DFT results

| Compound | Space group | System | Functional | Remark | Result |
|---|---|---|---|---|---|
| PdSnTe2 | R-3m | - | r2SCAN | - | resistivity at 300 K 20.6 μΩ cm |
| C21H19P | P1 | - | r2SCAN+rVV10 | - | elastic constant (C24) -1.9 GPa; elastic constant (C25) 0.7 GPa; elastic constant (C26) 1.5 GPa; elastic constant (C34) 6.1 GPa; elastic constant (C35) -2.7 GPa; elastic constant (C36) -1.7 GPa |
| LiMgPdSn-type TiFeCoAl | - | - | r2SCAN | signs depend on the cell's orientation | piezoelectric strain coefficient (d14) -2.6 pC/N |
| Rb3Sm2YTe6 | C2/m | - | r2SCAN+rVV10 | - | distance to the next valence band 0.00 eV |
| Li2UN2 | P-3m1 | - | r2SCAN | - | net magnetic moment 0.00 μB per atom |
| TeO2 (tellurium dioxide) | Pmc2_1 | hole transport | r2SCAN + spin-orbit coupling | - | Seebeck coefficient at 300 K (doping 1e+18 per cm³) 600 μV/K; Seebeck coefficient at 300 K (doping 1e+19 per cm³) 402 μV/K; Seebeck coefficient at 300 K (doping 1e+20 per cm³) 211 μV/K; Seebeck coefficient at 300 K (doping 1e+21 per cm³) 68 μV/K |
| Sn2Se3 (tin sesquiselenide) | P-3m1 | - | r2SCAN+rVV10 | - | electrons per atom (filled shells, Sn 5s) 1.6; band centre from the Fermi level (filled shells, Sn 5s) -7.03 eV; electrons per atom (filled shells, Sn 5p) 2.0; electrons per atom (filled shells, Se 4p) 4.4; band centre from the Fermi level (filled shells, Se 4p) -3.44 eV |
| BaIr2Zn3 | Cmcm | - | r2SCAN | - | shear modulus 24.0 GPa; Young's modulus 66.4 GPa; Poisson ratio 0.38; density 10.2 g/cm³; hydrostatic bulk modulus 92.9 GPa; universal anisotropy index 4.3 |
| Cu2Zr2O5 | P-1 | - | r2SCAN | - | calculated least direct gap 1.39 eV |
| BiSb2GaTe6 | Cm | - | PBEsol+D3(BJ) | doubtful: it includes the strain energy of another functional's geometry | formation energy -0.09 eV per atom |
| LiCaAlN2 | P2_1/c | - | r2SCAN+U ΔSCF, scaled to measurement | - | estimated energy of Ce³⁺'s lowest 4f-5d absorption 1.47 eV |
| La4Ag3O4S4 | I-42m | - | r2SCAN | - | reflectance (450 nm) 19 %; reflectance (550 nm) 17 %; reflectance (633 nm) 16 %; reflectance (650 nm) 16 % |
| Na2Mn3Cl8 | R-3m | - | r2SCAN+U shifted to the HSE06 gap | - | refractive index at 589 nm (across c) 1.73; refractive index at 589 nm (along c) 1.72 |
| PdTe3 | P63mc | - | r2SCAN+rVV10 | - | shear modulus 12 GPa; Young's modulus 33 GPa |
| CoSbAsO6 | P-31c | - | r2SCAN+U | - | rms displacement along one axis at 0 K (Co) 0.042 Å; rms displacement along one axis at 0 K (Sb) 0.029 Å; rms displacement along one axis at 0 K (As) 0.032 Å; rms displacement along one axis at 0 K (O) 0.051 Å |
| Mg2Si2AsP3 | C2 | (001) surface, ending in half a plane of As over Mg, from the bulk band edges | r2SCAN | - | surface electron affinity 3.39 eV |
| Cd8Zn23CrTe32 | P-42m | - | r2SCAN+rVV10 | - | volume 29.7 Å³ per atom |
| Nb6VW2 | C2/m | - | r2SCAN | - | states at the Fermi level 1.10 per eV per atom |
| Cu2MoO4 | Fd-3m | hole transport | HSE06 + spin-orbit coupling | - | highest power factor over relaxation time (300 K) 21 ×10¹⁰ W/(m K² s); highest power factor over relaxation time (600 K) 30 ×10¹⁰ W/(m K² s); highest power factor over relaxation time (900 K) 30 ×10¹⁰ W/(m K² s) |
| BaAgPS4 | I-4 | - | r2SCAN and r2SCAN+rVV10 | - | largest electrons' part of the Pockels coefficient 4.48 pm/V |
| MgSb4Se7 | C2/m | - | HSE06 + spin-orbit coupling | - | undoped conductivity over relaxation time (best conducting, 300 K) 1.9e-05 ×10¹⁸ per Ω m s; undoped conductivity over relaxation time (best conducting, 600 K) 0.024 ×10¹⁸ per Ω m s; undoped conductivity over relaxation time (best conducting, 900 K) 0.35 ×10¹⁸ per Ω m s; undoped conductivity over relaxation time (second, 300 K) 1.2e-05 ×10¹⁸ per Ω m s; undoped conductivity over relaxation time (second, 600 K) 0.013 ×10¹⁸ per Ω m s; undoped conductivity over relaxation time (second, 900 K) 0.18 ×10¹⁸ per Ω m s |
| Ir2PdZn6 | P-31m | - | r2SCAN | - | width of hyperbolic range 0.00 eV; mean interband ε2 from 800 to 2500 nm 36 |
| LiSn2Te3 | Immm | - | r2SCAN+rVV10 | - | net magnetic moment 0.00 μB per atom |
| BaBiSe3 | C2/m | - | r2SCAN+rVV10 | - | mean Bader basin volume (Ba) 30.1 Å³; mean Bader basin volume (Bi) 25.8 Å³; mean Bader basin volume (Se) 37.0 Å³ |
| CrZn | Pm-3m | - | MACE-MPA-0 (machine-learned potential) | doubtful: the cell is unstable against strain in DFT | bulk modulus 97 GPa |
| Sc3NiPt2Sn3 | P-62m | 119Sn Mössbauer spectrum | r2SCAN | - | isomer shift against CaSnO3 or SnO2 (Sn) 1.63 mm/s; quadrupole splitting (Sn) 0.54 mm/s; field gradient Vzz (Sn) -6.02 ×10²¹ V/m²; field gradient's asymmetry (Sn) 0.67 |
| LaAlGe | P-6m2 | - | r2SCAN | - | plasma frequency 2.31 eV; rms Fermi velocity 4.91 ×10⁵ m/s; resistivity times mean free path 48.3 ×10⁻¹⁶ Ω m²; lowest plasma frequency 2.14 eV; highest plasma frequency 2.39 eV; resistivity times mean free path along best axis 45.9 ×10⁻¹⁶ Ω m² |
| Ti2Co3Sn | P-3m1 | - | r2SCAN | - | net spin moment (with spin-orbit coupling) 3.00 μB per formula unit |
| SrSn0.75Ti0.25O3/PbTiO3 on SrSn0.75Ti0.25O3(001) | - | - | a dielectric-dependent hybrid + spin-orbit coupling | this method failed a lab check: barrier for electrons | electron barrier from the first layer into the second -1.296 eV |
| rutile TiO2 | P42/mnm | interstitial Na | HSE06 | further charges may be stable | emission width at 300 K (hole capture at charge 0) 0.63 eV |
| MgWB4 | P6/mmm | - | r2SCAN | - | states at Fermi level with spin-orbit coupling 0.13 per eV per atom; cohesive energy with spin-orbit coupling 5.93 eV/atom |
| BaAgScS3 | P21/m | - | r2SCAN | - | isochoric specific heat at 298 K 0.362 J/(g K) |